Simulation summary

Crystal & Space group & Method & Result & experiment \\
\hline
CuYSe$_2$ & P2$_1$/c, no. 14 & r2SCAN meta-GGA & energy above hull 15 meV/atom; cohesive energy 4.69 eV/atom; density 6.09 g/cm³ & CuYSe2 (trigonal, P-3): density = 5.57 g/cm³ (X-ray) \\
C$_5$H$_3$BrO$_2$ & Pna2$_1$, no. 33 & r2SCAN+rVV10 & energy above hull 316 meV/atom; cohesive energy 5.04 eV/atom; density 2.21 g/cm³ & - \\
C$_{13}$H$_{16}$N$_4$PtS$_4$ & P-1, no. 2 & r2SCAN+rVV10 & energy above hull 233 meV/atom; cohesive energy 4.63 eV/atom; density 2.19 g/cm³; formation energy with spin-orbit coupling -0.018 eV/atom & - \\
CoMgRbCl$_5$ & C2/c, no. 15 & r2SCAN+U+rVV10 & energy above hull 44 meV/atom; density 2.77 g/cm³ & - \\
high-pressure clinoenstatite (MgSiO3) & C2/c & r2SCAN meta-GGA & energy above hull 9 meV/atom; cohesive energy 6.04 eV/atom; density 3.30 g/cm³ & MgSiO3 (orthorhombic): density = 3.198 g/cm³ (single crystal, 298 K, X-ray density) \\
TiMnTlCl$_6$ & Cc, no. 9 & r2SCAN+U+rVV10 & energy above hull 24 meV/atom; density 3.47 g/cm³; formation energy with spin-orbit coupling -1.621 eV/atom & - \\
NaInCl3 & R3 & r2SCAN+rVV10 & energy above hull 32 meV/atom; cohesive energy 3.16 eV/atom; density 3.04 g/cm³ & - \\
Rb2NaPaSe4 & P2/m & r2SCAN+rVV10 & energy above hull 19 meV/atom; cohesive energy 4.11 eV/atom; density 4.97 g/cm³; formation energy with spin-orbit coupling -1.558 eV/atom & - \\
PbRb$_3$F$_7$ & Cm, no. 8 & r2SCAN meta-GGA & energy above hull 15 meV/atom; cohesive energy 3.68 eV/atom; density 4.54 g/cm³; formation energy with spin-orbit coupling -2.636 eV/atom & - \\
Sn$_2$Ca$_3$ & P4$_3$2$_1$2, no. 96 & r2SCAN meta-GGA & energy above hull 30 meV/atom; cohesive energy 3.28 eV/atom; density 3.92 g/cm³; formation energy with spin-orbit coupling -0.731 eV/atom & - \\
Cs$_2$B$_6$H$_6$ & Fm-3m, no. 225 & r2SCAN meta-GGA & energy above hull 28 meV/atom; cohesive energy 4.12 eV/atom; density 2.55 g/cm³ & - \\
PuK$_2$Cs$_3$F$_9$ & P-3m1, no. 164 & r2SCAN meta-GGA & energy above hull 37 meV/atom; cohesive energy 4.26 eV/atom; density 4.30 g/cm³; formation energy with spin-orbit coupling -3.284 eV/atom & - \\
GdCaNaF$_6$ & P3, no. 143 & r2SCAN meta-GGA & energy above hull 0.0 meV/atom; cohesive energy 5.44 eV/atom; density 4.97 g/cm³ & - \\
MoK$_3$H$_8$ & I-42m, no. 121 & r2SCAN meta-GGA & energy above hull 0.0 meV/atom; cohesive energy 2.50 eV/atom; density 2.24 g/cm³ & - \\
Sn$_2$MgNa$_2$S$_6$ & C2/m, no. 12 & r2SCAN meta-GGA & energy above hull 0.0 meV/atom; cohesive energy 3.58 eV/atom; density 3.40 g/cm³; formation energy with spin-orbit coupling -1.017 eV/atom & - \\
HgRb$_2$Cs$_2$Sb$_2$ & R-3m, no. 166 & r2SCAN+rVV10 & energy above hull 1 meV/atom; cohesive energy 1.93 eV/atom; density 4.15 g/cm³; formation energy with spin-orbit coupling -0.580 eV/atom & - \\